triclinic CuScW2O8 (copper scandium tungsten oxide) in P-1, no. 2, mobile holes (h⁺)
functional: HSE06 + SOC
600 K Seebeck coefficient when doped to 1e+18 carriers per cubic centimeter: 732 μV K⁻¹
600 K Seebeck coefficient when doped to 1e+19 carriers per cubic centimeter: 533 μV K⁻¹
600 K Seebeck coefficient when doped to 1e+20 carriers per cubic centimeter: 337 μV K⁻¹
600 K Seebeck coefficient when doped to 1e+21 carriers per cubic centimeter: 155 μV K⁻¹

scheelite-type barium molybdate
functional: r²SCAN
second-order elastic constant C11: 97.7 GPa
second-order elastic constant C12: 56.3 GPa
second-order elastic constant C13: 45.0 GPa
second-order elastic constant C33: 86.0 GPa
second-order elastic constant C44: 28.6 GPa
second-order elastic constant C66: 34.0 GPa

orthorhombic P4ON6 in Pnnm, no. 58
functional: r2SCAN shifted to the HSE06 gap
real part of the refractive index for E ∥ a at 589 nm: 1.81
refractive index along the b axis at 589 nm: 1.79
refractive index for 589 nm light polarised parallel to the c-axis: 1.90

monoclinic SrCrF6 (strontium chromium fluoride) in C2/m, no. 12
functional: r2SCAN+U
magnetic polarization J: 0.23 T

CaSO4 in I41/amd
functional: r²SCAN
conduction-band effective mass: 0.58 mₑ

orthorhombic Rb2PaTaO6 (rubidium protactinium tantalum oxide) in Imma, no. 74
functional: r²SCAN
self-trapped electron level depth: 1.46 eV
self-trapping energy EST for electrons: 0.52 eV
EST (electron localised on a metal or metalloid): 0.52 eV

olivine lithium tetrachlorozincate
functional: r²SCAN
density ρ: 2.57 g/cm^3
energy above the lowest-energy combination of other phases: -3 meV/atom
cohesive energy (E_coh): 3.17 eV atom⁻¹

monoclinic LiLaIn2Br6 (lithium lanthanum indium bromide) in P2_1/c, no. 14
functional: r2SCAN+rVV10
Bader partial charge averaged over Li sites: 0.92 e
Bader partial charge averaged over La sites: 2.00 e
Bader partial charge averaged over In sites: 0.75 e
Bader partial charge averaged over Br sites: -0.74 e